DFT results

| crystal | symmetry | functional | result |
|---|---|---|---|
| BaSrAlTaO6 | F-43m | r²SCAN | conventional cell volume (40 atoms) 490.0 Å³; volume per atom 12.25 Å³ |
| HoOF | R-3m | GGA-PBEsol | cell volume (hexagonal axes) 232.0 Å³; number of atoms in the cell 18 |